monoclinic Ba4SbICl4 (#8), +1% uniaxial strain along [010] by DFT-r2SCAN => longest distance from Ba to its first shell of neighbours 3.785 Å